DFT results

With GW (G₀W₀@r2SCAN), we obtain for Ba$_{2}$SeS (R$\bar{3}$m, no. 166) a calculated E$_{g}$ of 3.7 eV.
With r2SCAN+rVV10, we obtain for Sn$_{3}$STe$_{2}$ (C2/m, no. 12) (lattice fixed to that of Ge$_{3}$STe$_{2}$) a calculated E$_{g}$ of 0.0 eV.
Calculations on Sr$_{6}$YGa(BO$_{3}$)$_{6}$ (R$\bar{3}$, no. 148) with DD-r2SCANH with spin-orbit coupling yield a calculated E$_{g}$ of 8.4 eV.
With HSE06, we obtain for Sr$_{3}$P$_{4}$O$_{13}$ (P$\bar{1}$, no. 2) a calculated E$_{g}$ of 7.3 eV.
With HSE06, we obtain for Ba$_{2}$PbB$_{6}$O$_{12}$ (R$\bar{3}$c, no. 167) a calculated E$_{g}$ of 5.4 eV.
Calculations on BaMg$_{2}$Cl$_{6}$ (P$\bar{3}$1m, no. 162) with r2SCAN+rVV10 yield a calculated E$_{g}$ of 6.2 eV.
With HSE06, we obtain for MnGa2TeSe3 (P1) a calculated E$_{g}$ of 2.5 eV.
With HSE06, we obtain for Co2Pd2Ni3 (Imm2) a calculated E$_{g}$ of 0.0 eV.
Calculations on BaWS$_{4}$ (Pnna, no. 52) with HSE06 yield a calculated E$_{g}$ of 2.3 eV.
With PBEsol, we obtain for GaAl$_{2}$P$_{2}$Sb (I$\bar{4}$m2, no. 119) (external pressure of 3 GPa) a calculated E$_{g}$ of 0.8 eV.
Calculations on SrCuSbSe$_{3}$ (P2$_{1}$/m, no. 11) with HSE06 yield a calculated E$_{g}$ of 1.4 eV.
With HSE06, we obtain for Cd[B(OH)$_{4}$]$_{2}$·2H$_{2}$O (P2/c, no. 13) a calculated E$_{g}$ of 6.5 eV.